Computed values

| Crystal | Space group | Case | Theory | Remark | Result | observed |
|---|---|---|---|---|---|---|
| O6OsRuSr | P312 | - | r²SCAN | - | lowest optical phonon at the zone centre (negative if imaginary) 104.4 cm⁻¹ | - |
| HfHTeBr | R3m | - | r2SCAN+rVV10 | - | electron density of states mass 2.6 m_e; effective density of conduction states at 300 K 1e+20 per cm³; distance to the next conduction band 0.56 eV; hole mass 0.73 m_e; hole density of states mass 2.7 m_e; effective density of valence states at 300 K 1.1e+20 per cm³ | - |
| Ag3Cu8Y | R3m | - | r²SCAN | - | reflectance (450 nm) 56 %; reflectance (550 nm) 58 %; reflectance (633 nm) 65 %; reflectance (650 nm) 67 % | - |
| Al5AsP4 | Imm2 | - | PET-OMat-S+D3(BJ) (machine-learned potential) | - | energy of formation -0.54 eV per atom | - |
| N4YZr3 | Pm-3m | - | r²SCAN | - | volume 12.6 Å³ per atom | - |
| BaRuSi | P4/nmm | - | r²SCAN | - | field gradient Vzz (Ba) -6.32 ×10²¹ V/m²; field gradient's asymmetry (Ba) 0.00; quadrupole coupling size (Ba) 36.1 MHz; highest NQR line (Ba) 18.0 MHz; field gradient Vzz (Ru) 9.84 ×10²¹ V/m²; field gradient's asymmetry (Ru) 0.00 | - |
| AlO6Y3 | Cmc2_1 | F at the O position, 8b position, fractional coordinates 0.16, 0.02, 0.27, optimal growth conditions for forming the defect | r2SCAN with HSE06 band edges | further charges may be stable | formation energy with Fermi level in mid gap -0.79 eV | - |
| Zn2NF | Pna21 | - | HSE | - | calculated least direct gap 2.55 eV; density 4.98 g/cm³; energy above competing phases 39 meV/atom | - |
| Magnéli phase tetravanadium heptoxide | - | at the r2SCAN+U geometry | LAK | - | calculated band gap 0.00 eV | band gap 0.15 eV |
| F6Sn2Zn | P2_1/c | electron carriers | HSE06 with spin–orbit coupling | - | highest power factor over relaxation time (300 K) 10 ×10¹⁰ W/(m K² s); highest power factor over relaxation time (600 K) 25 ×10¹⁰ W/(m K² s); highest power factor over relaxation time (900 K) 36 ×10¹⁰ W/(m K² s) | - |
| B2 TiTc (100)/rhombohedral KPrTe2 (10-14) | - | - | r2SCAN+rVV10 with HSE06 band edges | this method failed a lab check: a barrier's change between two metals on one substrate; 4f levels left out | electron barrier 0.54 eV; hole barrier 1.06 eV | - |
| Pd8AuSi2 | P1 | - | r²SCAN | - | plasma frequency 3.97 eV; rms Fermi velocity 4.83 ×10⁵ m/s; resistivity times mean free path 15.8 ×10⁻¹⁶ Ω m²; lowest plasma frequency 3.12 eV; highest plasma frequency 4.51 eV; resistivity times mean free path along best axis 12.6 ×10⁻¹⁶ Ω m² | - |
| CdMgO2 | Cm | Mg vacancy defect, crystallographic site 2a located at 0, 0, 0 | r2SCAN with HSE06 band edges | further charges may be stable | zero phonon line (electron capture at charge +2) 1.74 eV; relaxation energy (electron capture at charge +2) 1.70 eV | - |
| lead sulfide | Pnma | - | HSE06 with spin–orbit coupling | - | undoped carriers of each sign (600 K) 1.3e+14 per cm³; undoped carriers of each sign (900 K) 2.4e+16 per cm³ | - |
| Br2F2PdRb2 | Pmm2 | - | GGA-PBEsol | - | mean electron mass 1.13 electron masses | - |
| DyMgIn | P-62m | holes | HSE | - | Seebeck coefficient at 300 K (doping 1e+18 per cm³) -11 μV/K; Seebeck coefficient at 300 K (doping 1e+19 per cm³) -11 μV/K; Seebeck coefficient at 300 K (doping 1e+20 per cm³) -11 μV/K; Seebeck coefficient at 300 K (doping 1e+21 per cm³) 15 μV/K | - |